Computed values

With a learned potential, we obtain for antimony-tellurium-selenium glass (16 at.% Sb, 13.4 at.% Te and 70.6 at.% Se) (remark: the network and its density may be an artifact of the potential) a density ρ of 4.878 g/cm^3 and a number density of 31.806 atoms/nm³.
With r²SCAN+rVV10, we obtain for HgK₂GeTe₄ (space group #121) a density ρ of 5.47 g/cm^3, an energy above the convex hull of competing phases of -25 meV per atom and a cohesive energy per atom of 2.72 eV/atom.
Calculations on W₄UC₄ (space group #83) with r2SCAN yield a density ρ of 15.4 g/cm^3.
Calculations on AuLiSb (space group #216) with r2SCAN yield a density ρ of 8.34 g/cm^3, an energy above the convex hull of competing phases of 158 meV per atom, a cohesive energy per atom of 2.84 eV/atom and a DOS at the Fermi level of 0.40 per eV per atom.
With r²SCAN+U, we obtain for NiInO3 (space group Ibca) a density ρ of 6.49 g/cm^3 and an energy above the convex hull of competing phases of 113 meV per atom.
Calculations on Y₁₄.₇Hf₁₁.₇Al₁₁.₃O₆₂.₃ glass with r²SCAN+rVV10 (remark: a learned potential made the glass) yield a density ρ of 6.16 g/cm^3.
Calculations on AlCdLi₂ (space group #51) with r2SCAN yield a density ρ of 3.74 g/cm^3, an energy above the convex hull of competing phases of -5 meV per atom, a cohesive energy per atom of 2.20 eV/atom and a DOS at the Fermi level of 0.22 per eV per atom.
Calculations on Nb₁₃KO₃₃ (space group #12) with r2SCAN yield a density ρ of 4.41 g/cm^3.
With r2SCAN, we obtain for GaPtPdMn (space group #119) (remark: elastically unstable) a density ρ of 12 g/cm^3.
Calculations on Ni₂TaTe₂ (space group #62) with r2SCAN yield a density ρ of 8.84 g/cm^3, an energy above the convex hull of competing phases of 12 meV per atom, a cohesive energy per atom of 4.75 eV/atom and a DOS at the Fermi level of 0.48 per eV per atom.
With r2SCAN, we obtain for CdSbO₃ (space group #146) a density ρ of 6.93 g/cm^3, an energy above the convex hull of competing phases of 120 meV per atom and a cohesive energy per atom of 3.77 eV/atom.
Calculations on Sc₂Ba₂O₅ (space group #12) with r2SCAN yield a density ρ of 4.960 g/cm^3, a ⟨d_NN⟩ of 2.129 Å, a lattice parameter a of 11.75 Å, a b of 4.220 Å, a c of 6.294 Å and a conventional unit-cell parameter β of 107.4 °.